Computed values

## MgAl7 (Fm-3m)
r2SCAN results
shear modulus: 49 GPa
elastic modulus: 124 GPa

## SrLa3Al8 (#156)
r2SCAN results
shear modulus: 40.6 GPa
elastic modulus: 101 GPa
Poisson's ratio: 0.24
volumetric mass density: 4.39 g/cm^3
incompressibility K: 64.4 GPa
AU: 0.19

## LaSiAsPH (#29)
r2SCAN results
shear modulus: 43 GPa
elastic modulus: 106 GPa

## Pd2AuTe6 (#162)
r2SCAN+rVV10 results
shear modulus: 27.0 GPa
elastic modulus: 71.2 GPa
Poisson's ratio: 0.32
volumetric mass density: 8.72 g/cm^3
incompressibility K: 64.2 GPa
AU: 2.1